DFT results

* hexagonal Li3P(0001) deposited on rhombohedral Cs2O(0001): r2SCAN+rVV10 interface separation energy 0.20 J m-2, minimum atom–atom distance between film and substrate 3.49 Å, interface dipole potential 0.43 eV
* Pb(001) on W2B(101) (CuAl2 structure): r2SCAN+rVV10 work of interfacial separation per unit area 2.24 J m-2, Wad (capped at 2γ_metal) 0.93 J m-2, Young's contact angle 0 degrees, interface spacing 1.95 Å
* monoclinic NbAs2(10-1) deposited on monoclinic TaAs2(10-1), lattice match 2: r2SCAN+rVV10 interface separation energy 2.69 J m-2, minimum atom–atom distance between film and substrate 2.67 Å, contact potential across the interface 0.0480 eV
* film of Al3Sc(111) on olivine-structured BeAl2O4(100): r2SCAN+rVV10 (remark: this method failed a lab check: a work of adhesion's change between two substrates) work of interfacial separation per unit area 1.66 J m-2, Wad (capped at 2γ_metal) 1.66 J m-2, Young's contact angle 84.1 degrees